Simulation summary

Ba9H2F16 (I4/mmm) by r²SCAN+rVV10 → unit cell volume 1061 Å³, number of formula units Z 2
ZnHg$_{4}$Se$_{4}$Te (Imm2) by optPBE-vdW → unit cell volume (20 atoms) 619.2 Å³
MnCu7Sb4 (Amm2) by SevenNet-l3i5 (machine-learned potential) → unit cell volume (Z = 2) 401.2 Å³
olivine-type ZnNa$_{2}$Cl$_{4}$ by r2SCAN meta-GGA → unit cell volume 700.8 Å³, number of formula units Z 4
CdCs$_{2}$Cl$_{3}$F (I4mm) by PBE+D3(BJ) → unit cell volume (14 atoms) 439.3 Å³
ZnS (Cm) by HSE06 hybrid DFT → unit cell volume (16 atoms) 318.9 Å³
Co$_{7}$Fe$_{2}$Mn$_{5}$ (P4/mmm) by MEAM (force field) → unit cell volume 160.4 Å³, number of formula units Z 1
Pd5Cu3 (C2/m) by r2SCAN meta-GGA → unit cell volume 446.0 Å³, number of formula units Z 4